r2SCAN+U predicts that paraelectric hexagonal yttrium manganite has a m_e* of 0.94 m₀. PBEsol+DMFT at 600 K with a fixed double counting gives TiTe4 [P4/mcc] a magnetic-ion character at the poorer band edge in DMFT, set to 0 if gapless or if a wide band determines the gap of 0.00 %. r2SCAN+rVV10 gives C5H11IN2OS [P-1] an average Bader volume per C atom of 9.4 Å3, an average Bader volume per H atom of 4.9 Å3, an average Bader volume per O atom of 20.4 Å3, an average Bader volume per N atom of 13.6 Å3, an average Bader volume per S atom of 25.6 Å3 and an average Bader volume per I atom of 52.7 Å3. OFR2 predicts that CePtSi [I4_1md] (under 3 GPa pressure) has a theoretical E_gap of 0.00 eV. Measurements on CePtSi (I41md) at ambient pressure find a band gap of 0 eV (a metal, no gap). r²SCAN predicts that HfCoPdIn [P-43m] (remark: doubtful: it includes the strain energy of another functional's geometry) has a formation energy from the elements of -0.53 eV atom⁻¹. r²SCAN gives RuSbO4 [I4_1md] a bulk modulus B_0 of 229 GPa. r²SCAN gives V10Ge6N [P-31m] a saturation magnetization of 0.034 T and a spin polarization ratio at the Fermi level of -12 %. r²SCAN gives the 193Ir Mössbauer spectrum of BaIrZn2Al [P4/mmm] an Ir isomer shift δ (vs. Ir metal) of 0.63 mm/s.